Calculated properties

Cu9Ga4 with Al on 3 of 16 Ga sites was studied in r²SCAN, where its volume change on formation from the elements equals -8.84 %, its formation energy relative to the pure elements equals -0.139 eV/atom and its E_hull (compound itself excluded from the hull) equals 0.0000065 eV/atom.
Ti4AlC3 (space group P63/mmc) was studied in r2SCAN, harmonic, at constant volume, where its r2SCAN harmonic phonon heat capacity at 298 K equals 144.8 J/(mol K).
Within PBEsol+DMFT, a Ti2FeCoSb2(11-20) slab (space group R3m, rhombohedral) (film thickness 8.2 Å) is found to have a γ of 38.808 mJ/(mol K²).
PtGe2 (space group P-1) was studied in r²SCAN, where its energy above the hull (EAH) equals 116 meV/atom, its cohesive energy of the solid equals 4.70 eV atom⁻¹, its density of states at the Fermi level equals 0.27 per eV per atom, its bare electronic specific heat coefficient γ equals 1.89 mJ/(mol K²), its density equals 10.51 g/cc and its spin-orbit-corrected formation energy per atom equals -0.212 eV atom⁻¹.